Calculated properties

Ba(AsF6)2 (space group P1) was studied in r2SCAN+rVV10, where its E above hull equals 0.0 meV per atom, its atomization energy per atom equals 4.04 eV atom⁻¹ and its density equals 4.05 g/cm³. the Ca-Ni-Au compound Ca6Ni2Au (space group Immm) was studied in DFT (r2SCAN), where its E above hull equals 81 meV per atom, its atomization energy per atom equals 3.00 eV atom⁻¹, its density equals 3.74 g/cm³ and its DFT+SOC formation energy equals -0.201 eV atom⁻¹. PtTe2S6 (space group C2/m) was studied in r2SCAN+rVV10, where its E above hull equals 68 meV per atom, its atomization energy per atom equals 3.37 eV atom⁻¹, its density equals 4.96 g/cm³ and its DFT+SOC formation energy equals -0.073 eV atom⁻¹. CsVCl3 (space group P63/mmc) was studied in r2SCAN+U+rVV10, where its E above hull equals 0.0 meV per atom and its density equals 3.59 g/cm³. Cs2KFeOF5 (space group I4mm) was studied in r2SCAN+U, where its E above hull equals 82 meV per atom and its density equals 4.33 g/cm³. Within DFT (r2SCAN), the sodium aluminum uranium oxide NaAlUO5 (space group C2/c) is found to have an E above hull of 70 meV per atom, an atomization energy per atom of 6.09 eV atom⁻¹, a density of 5.39 g/cm³ and a DFT+SOC formation energy of -3.078 eV atom⁻¹. the calcium manganese oxide CaMn16O32 (space group Pm) was studied in r2SCAN+U, where its E above hull equals 13 meV per atom and its density equals 4.38 g/cm³. C8H16Br4S2Te (space group P21/c) was studied in r2SCAN+rVV10, where its E above hull equals 21 meV per atom, its atomization energy per atom equals 3.88 eV atom⁻¹, its density equals 2.69 g/cm³ and its DFT+SOC formation energy equals -0.208 eV atom⁻¹. the cesium sodium lithium fluoride CsNa2LiF4 (space group Cmcm) was studied in DFT (r2SCAN), where its E above hull equals 46 meV per atom, its atomization energy per atom equals 3.93 eV atom⁻¹ and its density equals 3.66 g/cm³. Within r2SCAN+U+rVV10, Ti3SBr4Cl3 (space group P3) is found to have an E above hull of 16 meV per atom and a density of 3.62 g/cm³. CrSb3(PO4)6 (space group R3) was studied in r2SCAN+U, where its E above hull equals 0.0 meV per atom, its density equals 3.71 g/cm³ and its DFT+SOC formation energy equals -2.204 eV atom⁻¹. K2Cu(CO3)2 (space group Fdd2) was studied in r2SCAN+U, where its E above hull equals 0.0 meV per atom and its density equals 2.82 g/cm³. In experiments on K2Cu(CO3)2 (Fdd2), the density is 2.79 g/cm³ (single crystal).